- CaGePt in P21/c, #14: PET-OMAD-S (machine-learned potential) unit cell volume (12 atoms) 240.6 Å³, volume per atom 20.05 Å³
- Ir7In in Fm-3m: rVV10 unit cell volume 499.9 Å³, number of formula units Z 4
- AlAs2Ga3Sb2 in Pmm2, #25: DFT-PBEsol unit cell volume 205.5 Å³, number of atoms in the cell 8
- LTT La2NiO4: DFT-HSE06 unit cell volume 380.5 Å³, number of formula units Z 4
- Al2CO in I-42d, #122: AM05 unit cell volume 180.4 Å³, number of atoms in the cell 16, volume per atom 11.28 Å³
- Li in Im-3m: PET-OMAD-S (machine-learned potential) unit cell volume 40.47 Å³, number of atoms in the cell 2
- Ac4SSe3Te2 in Cm, #8: MACE-MPA-0+D3(BJ) (machine-learned potential) unit cell volume (20 atoms) 660.8 Å³, volume per atom 33.04 Å³
- AsCd2I in I-42d, #122: r2SCAN+rVV10 unit cell volume (16 atoms) 532.3 Å³, volume per atom 33.27 Å³
- CoIr3Si4 in Pm, #6: DFT-r2SCAN unit cell volume (8 atoms) 107.5 Å³
- AsSbU in P4/nmm, #129: mBEEF unit cell volume 137.4 Å³, number of formula units Z 2
- MgNbPt2 in P4/mmm: SCAN+rVV10 unit cell volume (Z = 1) 60.93 Å³
- SeTe2Zn3 in C222, #21: DFT-PBE unit cell volume 296.3 Å³, number of formula units Z 2